- c-BAs, vacancy-silicon pair (V_As–Si_As): r²SCAN (remark: Si_As–v_As(-1) can rearrange into a lower defect; v_As(0) can rearrange into a lower defect) Eb (positive = bound) for (Si_As–V_As) (q = -1) formed from Si_As (q = -1) + V_As (q = 0) 0.15 eV
- monoclinic HfO2, scandium-niobium pair (Sc_Hf–Nb_Hf): r²SCAN Eb (positive = bound) for (Nb_Hf–Sc_Hf) (q = 0) formed from Nb_Hf (q = +1) + Sc_Hf (q = -1) 0.29 eV, Eb (positive = bound) for (Nb_Hf–Sc_Hf) (q = -1) formed from Nb_Hf (q = 0) + Sc_Hf (q = -1) 0.05 eV, Eb (positive = bound) for (Nb_Hf–Sc_Hf) (q = -2) formed from Nb_Hf (q = -1) + Sc_Hf (q = -1) -0.16 eV